First-principles data

Ba3Lu4O9 (R3) | r²SCAN (remark: signs depend on the cell's orientation) | second-harmonic generation coefficient d11: -1.94 pm/V | second-harmonic generation coefficient d31: -0.06 pm/V | second-harmonic generation coefficient d22: -0.02 pm/V | second-harmonic generation coefficient d33: 0.02 pm/V
ScSiTe3 (P-31m, #162) | r2SCAN+SOC (remark: The undoped crystal's own electrons and holes change the coefficient by 10 μV/K or more up to 10¹⁸ per cm³ at 600 K and up to 10¹⁹ at 900 K, and the second set's often at heavier doping and lower temperature too. Those values hang on the gap, and on giving electrons and holes the same relaxation time. r2SCAN usually makes a gap too narrow. HSE06 gives these bands a gap of 0.97 eV) | 300 K thermoelectric power (TEP) without doping: 255 μV K⁻¹ | 600 K thermoelectric power (TEP) without doping: 120 μV K⁻¹ | 900 K thermoelectric power (TEP) without doping: 73 μV K⁻¹